DFT results

Calculations on ordered AuSI0.5Br0.5 (P1, No. 1) with r2SCAN-L (remark: doubtful: it includes the strain energy of another functional's geometry) yield a ΔH_mix relative to AuSBr (P-1) and AuSI (P-1) of -1.074 meV atom⁻¹.